With r²SCAN, we obtain for Pt<sub>3</sub>Ag<sub>3</sub>Au (space group P6<sub>3</sub>/m, hexagonal) an absorption of a small sphere in water (400 to 700 nm) of 18 μm²/μm³ and an absorption of a small sphere in water (700 to 1350 nm) of 3.9 μm²/μm³.